Computed values

rhombohedral Zn3Ga2Se6 [R3] (T/K = 300) was studied in r2SCAN meta-GGA, where its lattice thermal conductivity within one 100 nm grain (a) equals 2.5 W/(m K), its lattice thermal conductivity within one 100 nm grain (b) equals 2.5 W/(m K) and its lattice thermal conductivity within one 100 nm grain (c) equals 3.0 W/(m K).